Sc4Ru2Sn5 (P2/m) by r2SCAN meta-GGA -> plasma frequency 4.11 eV, rms Fermi velocity 5.20 ×10⁵ m/s, resistivity times mean free path 16.5 ×10⁻¹⁶ Ω m², lowest plasma frequency 2.61 eV, highest plasma frequency 5.55 eV, resistivity times mean free path along best axis 10.2 ×10⁻¹⁶ Ω m²
rhodium telluride (Rh$_2$Te) (Pnma, no. 62) by r2SCAN meta-GGA -> plasma frequency 1.96 eV, rms Fermi velocity 3.07 ×10⁵ m/s, resistivity times mean free path 42.2 ×10⁻¹⁶ Ω m², lowest plasma frequency 1.59 eV, highest plasma frequency 2.25 eV, resistivity times mean free path along best axis 29.7 ×10⁻¹⁶ Ω m²